First-principles data

HISS gives YB (Cmcm) a calculated bandgap energy of 0.0 eV.
r²SCAN gives stannite Cu2ZnSiS4 a conduction-band effective mass of 0.24 m₀.
r²SCAN gives YbCoGa5 (P4/mmm) an average Bader volume per Yb atom of 14.5 Å^3, an average Bader volume per Co atom of 14.0 Å^3 and an average Bader volume per Ga atom of 17.5 Å^3.
r2SCAN with HSE06 band edges predicts that an IrSi contact on AlN(000-1) (remark: this method failed its lab check) has an Ec − EF at the interface of 2.40 eV and an EF − Ev at the interface of 3.21 eV.
r2SCAN with HSE06 band edges predicts that C_O in Ba3SiO5 (I4/mcm) (16l Wyckoff site, x = 0.13, y = 0.63, z = 0.34) has a ZPL of the conduction-band-to-defect transition (initial charge state 0) of 2.65 eV, an E_rel (e⁻ capture at q = 0) of 0.87 eV, an avg. phonon energy (e⁻ capture at q = 0) of 61 meV, a Huang–Rhys factor S (lower bound, electron capture, q = 0) of 14.1, a classical barrier height Eb for radiationless electron capture at defect charge 0 of 0.91 eV and a free-to-bound emission peak (radiative electron capture, initial q = 0) of 1.78 eV.
r2SCAN+U gives AgCoRuF6 (P-31c) a K/μ of 3.78, a longitudinal sound velocity of 3.91 km s⁻¹, a S-wave velocity VS of 1.73 km s⁻¹, a vm of 1.95 km s⁻¹, a TD of 239 K and a minimum lattice thermal conductivity of 0.70 W/mK.
r²SCAN gives ZnHfN2 (I-42d) a wavenumber of the most intense infrared band of 579 cm-1, an IR intensity of the most intense mode of 1527 km/mol, a total IR intensity of 4018 km/mol and a highest LO frequency of the IR-active modes of 749 cm-1.
r2SCAN+rVV10 predicts that La4AsP3 (Cmmm) has an absorptance averaged over the solar spectrum in the opaque limit of 66 %, a luminous transmittance T_lum for a 10 nm thin film of 48 %, a width of the energy range where the principal components of Re ε differ in sign of 0.00 eV and an absorptive part ε2 of the interband dielectric function averaged from 800 to 2500 nm of 9.3.
r2SCAN+rVV10 with HSE06 band edges gives N_Se in Cd3ZnSe4 (P-43m) (remark: further charges may be stable) an acceptor ionization energy (0/−) of 0.21 eV and a (0/−) acceptor level below the conduction band of 1.49 eV.
SCAN+rVV10 predicts that InAl4Sb5 (I-4) (remark: doubtful: it includes the strain energy of another functional's geometry) has an E_form of -0.2 eV atom⁻¹.
r²SCAN predicts that the (100) KBrO4 surface (Pnma) (outermost layer O, subsurface K, from the bulk band edges) has a surface ionization potential of 7.5 eV.
r2SCAN+U predicts that Ra2GdUO6 (Fm-3m) has an E_form of -3.5 eV atom⁻¹.
r²SCAN gives Cu2Ga2SeTe3 (C2) (-1.2% isotropic strain within the (001) plane) a ΔE vs. the undeformed cell of 2.253 meV atom⁻¹ and a ⟨σ∥⟩ (tension positive) of -1.180 GPa.
r²SCAN gives Ba6O3NF2 (C2/m) a width of the energy range where the principal components of Re ε differ in sign of 0.00 eV and an absorptive part ε2 of the interband dielectric function averaged from 800 to 2500 nm of 0.40.
r2SCAN with HSE06 band edges gives Li_i in β-Si3N4 (P63/m) (in the growth limit that most favours this defect) (remark: further charges may be stable) a defect formation energy of the +1 charge state for EF at the valence band edge of -1.79 eV.
r²SCAN predicts that Ba2MgIrO6 (Fm-3m) (remark: without LO-TO splitting) has a highest Γ-point phonon frequency of 743 cm-1.
MACE-MPA-0 (machine-learned potential) predicts that Y3Au (Cmcm) (remark: without LO-TO splitting) has a highest Γ-point phonon frequency of 127 cm-1.
r²SCAN predicts that BaPtAl (Pnma) has a size of the Al NMR quadrupolar coupling CQ of 9.38 MHz and a highest-frequency Al NQR line of 2.81 MHz.
r²SCAN gives Ti4Mn3Ir (Pmmm) an elastic stiffness C44 of 99.8 GPa, an elastic stiffness C55 of 67.6 GPa and an elastic stiffness C66 of 70.8 GPa.
GGA-PBEsol predicts that Va_Ge^{0} in scheelite-type UGeO4 (calculated in a cell of 24 atoms) has an average outward displacement of the defect's nearest neighbors of 0.361 angstrom and a max. displacement of host atoms of 0.391 angstrom.
r²SCAN gives CaZn2N2 (P-3m1) a gravimetric heat capacity at constant volume (298 K) of 0.522 J/(g K).
GGA-PBEsol predicts that BaTa2O6 (P4/mmm) has an E_form of -3.1 eV atom⁻¹.
r²SCAN gives LaScSi (I4/mmm) a modulus of elasticity in shear of 43.1 GPa and an elastic modulus (E) of 106 GPa.
r²SCAN gives CuAsP (P21/c) (remark: without LO-TO splitting) a highest Γ-point phonon frequency of 473 cm-1.